Simulation summary

orthorhombic Mg2Ir2Al in Immm, No. 71 by r2SCAN → states at the Fermi level per eV per atom of its element (Ir 5d) 0.48, states at the Fermi level per eV per atom of its element (Al 3p) 0.21
monoclinic Ca2YbSbO6 in Pc, No. 7 by r2SCAN → magnetisation 0.090 T
orthorhombic In4Se3 in Pnnm, No. 58, I-for-Se substitution, 4g site at (0.36, 0.77, 0), under growth conditions most favorable to the defect by r²SCAN+rVV10 with HSE06 band edges → formation energy with Fermi level in mid gap 0.23 eV
rhombohedral RbIn(SeO4)2 in R-3, No. 148 by r2SCAN → rms displacement along one axis at 0 K (Rb) 0.058 Å, rms displacement along one axis at 0 K (In) 0.038 Å, rms displacement along one axis at 0 K (Se) 0.039 Å, rms displacement along one axis at 0 K (O) 0.067 Å
Mn2FeB2 in Cmmm by r2SCAN → field gradient Vzz (Mn) 1.07 ×10²¹ V/m², field gradient's asymmetry (Mn) 0.37, quadrupole coupling size (Mn) 8.52 MHz, highest NQR line (Mn) 2.49 MHz, field gradient Vzz (Fe) -2.20 ×10²¹ V/m², field gradient's asymmetry (Fe) 0.30
tetragonal ScRh4In3(101) surface in I4/mmm, No. 139, Rh termination above In, Rh, In, Rh and Sc and, on the other side, In termination above Rh and Sc by r2SCAN → mean surface energy 1.70 J/m², mean tensile surface stress averaged over directions 1.8 N/m
orthorhombic Rb4Mg3H10 in Cmce, No. 64, Zn-for-Mg substitution, Wyckoff position 4a (0, 0, 0) by r²SCAN with HSE06 band edges → transition level above valence band (+2/0) 1.74 eV, transition level below conduction band (+2/0) 2.73 eV
rhombohedral Ru3PtAl4 in R-3m, No. 166 by r2SCAN → theoretical band gap with spin-orbit coupling 0.00 eV